Simulation summary

Crystal, Symmetry, System, Theory, Result, experimental value
CuBr, P6₃/mmc, -, DFT (r2SCAN), density 5.35 g/cm³; cohesive energy 2.90 eV/atom, "CuBr (F-43m): cohesive energy = 557 kJ/mol (heats of formation); CuBr (γ, F-43m): density = 5.137 g/cm³ (289 K, pycnometry)"
Fe₂TaSi, Fm3̄m, -, DFT (r2SCAN), density 10.73 g/cm³; energy above competing phases 107 meV/atom; cohesive energy 5.78 eV/atom; states at Fermi level 0.26 per eV per atom, -
Si₂O₃, R3̄c, -, DFT (r2SCAN), density 2.27 g/cm³; energy above competing phases 133 meV/atom; cohesive energy 6.16 eV/atom, -
Hf₂Ni₂AlSb, R3m, -, DFT (r2SCAN), density 9.66 g/cm³; cohesive energy 5.40 eV/atom, -
ordered CuI₀.₅Br₀.₅, P4̄m2, -, DFT-PBEsol, density 5.766 g/cm³; mean distance to the nearest neighbour 2.478 Å; mean distance from Br to its 4 nearest neighbours 2.455 Å; mean distance from I to its 4 nearest neighbours 2.546 Å, -
CrPuO₆, P4₂/m, -, r2SCAN+U, density 4.43 g/cm³; energy above competing phases -47 meV/atom, -
ThTe₃, Cmcm, -, rev-vdW-DF2, density 8.06 g/cm³; states at Fermi level 0.352 per eV per atom, "ThTe3 (ZrSe3 type, monoclinic, P21/m): density = 7.44 g/cm³ (X-ray density, X-ray diffraction)"
Li₄TcO₅, I4/m, -, DFT (r2SCAN), density 4.03 g/cm³; energy above competing phases 24 meV/atom; cohesive energy 4.65 eV/atom; states at Fermi level 0.14 per eV per atom, -
GdPtSi, I4₁md, -, DFT (r2SCAN), density 10.32 g/cm³; cohesive energy 6.02 eV/atom; states at Fermi level 0.54 per eV per atom, -
Mg₃(BO₃)I₃, P2₁, -, DFT-PBE, density 2.88 g/cm³; energy above competing phases 25 meV/atom; cohesive energy 4.31 eV/atom, -
Nb5S2, I4/mmm, no spin, r2SCAN+rVV10, density 7.32 g/cm³; cohesive energy 6.39 eV/atom; states at Fermi level 0.68 per eV per atom, -
KMgBr₃, Cmcm, -, r2SCAN+rVV10, density 3.66 g/cm³; energy above competing phases 14 meV/atom; cohesive energy 3.26 eV/atom, -
WMoO3N, Pc, -, DFT (r2SCAN), density 8.28 g/cm³; cohesive energy 6.11 eV/atom, -
α-TeO2, P41212, -, DFT (r2SCAN), density 5.86 g/cm³; energy above competing phases -63 meV/atom; cohesive energy 3.71 eV/atom, "density = 5.9 g/cm³, cohesive energy = 3.57 eV per atom (heats of formation)"
ReOs, Pnma, -, DFT-PBE, density 21.44 g/cm³; energy above competing phases -15 meV/atom; cohesive energy 8.21 eV/atom; states at Fermi level 0.67 per eV per atom, -
AcTeF, P6̄m2, -, r2SCAN+rVV10, density 7.86 g/cm³; cohesive energy 5.58 eV/atom, -